DFT results

formula & symmetry & theory & lowest optical phonon at the zone centre (negative if imaginary) [cm⁻¹] & mean lattice thermal conductivity at 300 K [W/(m K)] & mean lattice thermal conductivity at 300 K with a single isotope of each element [W/(m K)] \\
\hline
SnSi$_{2}$ & #10 & r2SCAN & 53.02 & 24.14 & 26.19 \\